DFT results

When Ho0.7Ta0.3O1.8 on 4H-SiC is calculated with dielectric-dependent PBE0 (remark: a learned potential made the glass; 4f levels left out), the theoretical dielectric film band gap (Eg) is 6.046 eV.
When B0.8Nb0.2O1.7 on Si is calculated with dielectric-dependent PBE0 (remark: a learned potential made the glass; this method failed its lab check), the theoretical dielectric film band gap (Eg) is 7.408 eV.
We ran dielectric-dependent PBE0 on amorphous Ga0.7Al0.3O0.91N0.39 on InAlAs2 (remark: a learned potential made the glass; this method failed its lab check) and found that its theoretical dielectric film band gap (Eg) is 4.031 eV.
When GaScO3 on 1L-WSe2 is calculated with dielectric-dependent PBE0 (remark: a learned potential made the glass; this method failed its lab check), the theoretical dielectric film band gap (Eg) is 5.430 eV.